Simulation summary

- Mo0.25W0.75S2/PtS2 bilayer: r2SCAN+rVV10 with HSE06 band edges (remark: this method failed a lab check: barrier for holes) valence band offset (PtS2 relative to Mo0.25W0.75S2) -0.929 eV
- PtTeSe/Mo0.25W0.75Te2 bilayer: r2SCAN+rVV10 with HSE06 band edges (remark: this method failed a lab check: barrier for holes) valence band offset (Mo0.25W0.75Te2 relative to PtTeSe) 0.567 eV
- SnS2 on BiOI: r2SCAN+rVV10 with HSE06 band edges (remark: this method failed a lab check: barrier for holes) valence band offset (BiOI relative to SnS2) 0.579 eV
- ZrSeS/PtS2 bilayer: r2SCAN+rVV10 with HSE06 band edges (remark: this method failed a lab check: barrier for holes) valence band offset (PtS2 relative to ZrSeS) -0.652 eV
- WS2/ZrSSe bilayer: r2SCAN+rVV10 with HSE06 band edges (remark: this method failed a lab check: barrier for holes) valence band offset (ZrSSe relative to WS2) -0.443 eV
- PtSeS/ZrSeS bilayer: r2SCAN+rVV10 with HSE06 band edges (remark: this method failed a lab check: barrier for holes) valence band offset (ZrSeS relative to PtSeS) 0.467 eV
- HfS3/GaS bilayer: r2SCAN+rVV10 with HSE06 band edges (remark: this method failed a lab check: barrier for holes) valence band offset (GaS relative to HfS3) -0.256 eV
- MgI2/arsenene bilayer: r2SCAN+rVV10 with HSE06 band edges (remark: this method failed a lab check: barrier for holes) valence band offset (arsenene relative to MgI2) 1.12 eV